## Os2WGe in Fm-3m, no. 225
DFT-r2SCAN results
net magnetic moment: 0.00 μB/formula unit

## Rb3Y3PuO8 in R-3m, no. 166
DFT-r2SCAN results
net moment: 4.00 μB/formula unit

## MnGe4 in Im-3m
PBEsol+SOC results
remark: another spin order may be lower
total spin moment per formula unit: 2.68 μB

## La4CuNiO8 in Cmmm
PBE+U results
remark: another spin order may be lower
magnetic moment: 1.93 μB/formula unit

## LaCrSb3 in Pbcm, no. 57
DFT-PBE results
magnetic moment: 0.00 μB/formula unit

## Sm3TaO4Br6 in P63/m
r2SCAN+rVV10 results
remark: 4f moments left out
total magnetic moment per formula unit: 0.00 μB

## h-MnInO3 in P63cm, no. 185
r2SCAN+U results
remark: the magnetic order is undecided
magnetic moment: 1.33 μB per formula unit

## PrPd3Zn2 in P6/mmm, no. 191
DFT-r2SCAN results
remark: 4f moments left out
total spin moment: 0.00 μB per formula unit

## InO(OH) in Pmn21, no. 31
DFT-r2SCAN results
total spin moment per formula unit: 0.00 μB

## YMn2B2 in I4/mmm, no. 139
DFT-PBEsol results
remark: other calculations of this phase find no net moment
total spin moment per formula unit: 1.57 μB

## Mn2SiGe in P21, no. 4
DFT-PBE results
total magnetic moment: 2.01 μB/formula unit

## MoCrBe4 in P-3m1, no. 164
DFT-r2SCAN results
total spin moment per formula unit: 0.00 μB